Rb2N3I in P4/mbm, no. 127 was studied in r2SCAN+rVV10, where its minimum N–N interatomic distance equals 1.18 Å, its shortest Rb–N bond length equals 3.07 Å and its shortest Rb–I bond length equals 3.74 Å.
Within r2SCAN, Al0.25Ga0.75N on (0001) GaN with P substitution for N at the interface (sheet concentration of 2.85×10¹⁴ atoms/cm²) is found to have a substitutional impurity energy on the nitrogen site in the bulk region of GaN, referenced to the principal interface site of 0.02 eV, a relative energy (N-site substitution in the 6th GaN atomic layer vs. main interfacial site) of 0.02 eV, an energy to move the impurity from the main interface site to the N site in the fourth atomic layer of GaN of 0.00 eV, an energy difference ΔE (N site in the 2nd GaN atomic plane minus main interfacial site) of 0.01 eV, an E(N site, 1st atomic layer of Al0.25Ga0.75N) − E(main interface site) of 0.10 eV and a substitutional impurity energy on the nitrogen site in the bulk region of Al0.25Ga0.75N, referenced to the principal interface site of 0.35 eV.
Within r2SCAN, Ga2ZnGeP4 in I-4, no. 82 (temperature: 300) is found to have a κ_L,c(300 K) from DFT (r2SCAN) + phonon BTE of 56.18 W/mK.
Positive charge carriers (holes) in La6BO6N3 in Cmcm, no. 63 was studied in r2SCAN + spin-orbit coupling (remark: The undoped crystal's own electrons and holes change the coefficient by 10 μV/K or more up to 10¹⁸ per cm³ at 900 K, and the second set's often at heavier doping and lower temperature too. Those values hang on the gap, and on giving electrons and holes the same relaxation time. r2SCAN usually makes a gap too narrow. HSE06 gives these bands a gap of 2.02 eV), where its thermoelectric power at 900 K and a carrier density of 1e+18 cm⁻³ equals 713 μV K⁻¹, its thermoelectric power at 900 K and a carrier density of 1e+19 cm⁻³ equals 532 μV K⁻¹, its thermoelectric power at 900 K and a carrier density of 1e+20 cm⁻³ equals 333 μV K⁻¹ and its thermoelectric power at 900 K and a carrier density of 1e+21 cm⁻³ equals 124 μV K⁻¹.
Within r2SCAN, IrLa2B10 in Pbam, no. 55 is found to have a ħω_p (intraband, unscreened) of 3.18 eV, a lowest principal unscreened plasma frequency of 2.79 eV, a lowest plasmon energy of 16.99 eV, a solar absorptance of an opaque sample of 60 %, a T_vis of a 10 nm film of 39 % and a hyperbolic bandwidth of 0.00 eV.
Within r2SCAN, double perovskite BiNdSr2O6 (T/K = 300) is found to have a phonon frequency below which 50% of the heat is carried of 48 cm⁻¹ and a phonon frequency below which 90% of the heat is carried of 162 cm⁻¹.
Tc2FeNaO8 in C2/m, no. 12 was studied in HSE06, where its calculated spin-resolved band gap (one channel) equals 3.84 eV.
Ti2VPt in Ama2 was studied in r2SCAN, where its density of states at the Fermi level equals 0.81 per eV per atom.
BaNb2N4 in Cc was studied in r2SCAN, where its VB1–VB2 splitting equals 0.09 eV.
Sn4AuPt3Y2 in P-4m2, no. 115 was studied in r2SCAN, where its N_4d(E_F) of Y in states/(eV·Y atom) equals 0.64, its N_5d(E_F) of Pt in states/(eV·Pt atom) equals 0.21, its N_5d(E_F) of Au in states/(eV·Au atom) equals 0.095, its N_5s(E_F) of Sn in states/(eV·Sn atom) equals 0.047 and its N_5p(E_F) of Sn in states/(eV·Sn atom) equals 0.29.
Within r2SCAN, Mo4Rh5Zn in P4/mmm is found to have a 11 component of the elastic stiffness tensor in Voigt notation of 513 GPa, a 12 component of the elastic stiffness tensor in Voigt notation of 106 GPa, a 13 component of the elastic stiffness tensor in Voigt notation of 187 GPa, a 33 component of the elastic stiffness tensor in Voigt notation of 399 GPa, a 44 component of the elastic stiffness tensor in Voigt notation of 167 GPa and a 66 component of the elastic stiffness tensor in Voigt notation of 80.4 GPa.
Within r2SCAN, GaMnLa3S7 in P63, no. 173 is found to have a hull distance of 0.0 meV/atom, a cohesive energy of the solid of 5.18 eV per atom and a density ρ of 4.59 g/cm³.